Simulation summary

| formula | space group | system | method | average surface energy of the two slab faces [J/m2] | average of the principal surface stresses (mean of both faces, tension positive) [N/m] |
|---|---|---|---|---|---|
| monoclinic Ta3Te4 | C2/m | (100)-oriented surface, outermost layer Te, subsurface Ta | DFT-r2SCAN | 0.77 | 0.1 |